DFT results

We ran DFT-PBEsol on Ra$_{3}$Ba in Pm$\bar{3}$m, no. 221 and found that its calculated density is 5.36 g cm⁻³ and its density of states at the Fermi energy is 1.30 per eV per atom.
We ran DFT-r2SCAN on Ra$_{2}$BaZrO$_{5}$ in P4/mmm, no. 123 and found that its calculated density is 7.43 g cm⁻³, its energy above the convex hull of competing phases is 23 meV per atom and its cohesive energy is 5.89 eV atom⁻¹.
When KHgSb in P4/nmm is calculated with DFT-r2SCAN, the calculated density is 6.14 g cm⁻³, the cohesive energy is 1.66 eV atom⁻¹ and the density of states at the Fermi energy is 0.252 per eV per atom.
We ran r2SCAN+rVV10 on Tl2Sn2Te3 in I213 and found that its calculated density is 7.27 g cm⁻³, its energy above the convex hull of competing phases is 54 meV per atom and its cohesive energy is 2.99 eV atom⁻¹.
As measured, Pd4Se (P-421c) has a density of 10.74 g/cm³ (pycnometry). When Pd$_{4}$Se in P$\bar{4}$2$_{1}$c, no. 114 is calculated with DFT-r2SCAN, the calculated density is 10.60 g cm⁻³, the energy above the convex hull of competing phases is -8 meV per atom, the cohesive energy is 3.96 eV atom⁻¹ and the density of states at the Fermi energy is 0.45 per eV per atom.
When NaAu$_{4}$Ga$_{4}$ in I422, no. 97 is calculated with DFT-r2SCAN, the calculated density is 9.68 g cm⁻³, the energy above the convex hull of competing phases is -19 meV per atom, the cohesive energy is 3.21 eV atom⁻¹ and the density of states at the Fermi energy is 0.16 per eV per atom.
We ran DFT-r2SCAN on WMo$_{2}$Si$_{6}$ in Fmmm, no. 69 (without spin polarization) and found that its calculated density is 7.51 g cm⁻³, its cohesive energy is 5.67 eV atom⁻¹ and its density of states at the Fermi energy is 0.066 per eV per atom.
We ran r2SCAN+U on Co$_{3}$(BO$_{3}$)$_{2}$ in Pnnm, no. 58 and found that its calculated density is 4.66 g cm⁻³ and its energy above the convex hull of competing phases is 10 meV per atom.